Computed values

| Compound | Symmetry | Case | Theory | Remark | Result |
|---|---|---|---|---|---|
| C15 LuRh2 | Fd-3m | - | r2SCAN | - | ε″ (interband, 3 eV) 15; ε″ (interband, 5 eV) 6.9 |
| HfZrNbTe6 | No. 156 | +1.6% biaxial strain in the (0001) plane | rVV10 | - | calculated band-gap energy 0.00 eV |
| film of orthorhombic SrRuO3(010) on scheelite-type SrZnF4(001) | - | - | r2SCAN+rVV10 with HSE06 band edges | this method failed a lab check: a barrier's change between two metals on one substrate | Schottky barrier Φn 2.44 eV; Schottky barrier Φp 5.22 eV |
| LiH4IO6·H2O | No. 2 | - | r2SCAN+rVV10 shifted to the HSE06 gap | - | index of refraction at 33° to the a-axis for a wavelength of 589 nm 1.65; principal refractive index at 589 nm (42° from b) 1.66; index of refraction at 589 nm for light polarized 43° from the c-axis 1.75 |
| PS | C2/c | at 1 GPa | HSE06+D3 | - | calculated band-gap energy 2.87 eV |
| Ta2VB6 | P6/mmm | - | r2SCAN | - | G 221 GPa; modulus of elasticity 526 GPa; transverse contraction ratio 0.19; density 10.1 g/cm³; bulk modulus −V(∂P/∂V) 280 GPa; elastic anisotropy (universal index) 0.32 |
| MnAl | Pm-3m | -0.5% biaxial strain in the (110) plane | HSE06 | - | calculated band-gap energy 0.00 eV |
| Co0.508Ni0.492 | No. 225 | random alloy | r2SCAN | - | V/N 10.6 Å^3/atom |
| (H3O)2UF6 | No. 12 | - | r2SCAN+rVV10 | - | mean Bader atomic volume of uranium 17.7 Å3; mean Bader atomic volume of oxygen 18.3 Å3; mean Bader atomic volume of hydrogen 1.2 Å3; mean Bader atomic volume of fluorine 17.4 Å3 |
| Y2Ru3Ga | No. 166 | - | r2SCAN | - | number of electrons in occupied 4p states per Ga atom 2.3; occupied Ga 4p band centre relative to EF -3.08 eV |
| Sr2Pd3Ag | No. 166 | - | r2SCAN | - | ε″ (interband, 3 eV) 10; ε″ (interband, 5 eV) 4.9 |
| Na3Mn2BiO6 | No. 12 | at 5 GPa | r2SCAN+rVV10 | - | magnetization M 0.00 μ_B/atom |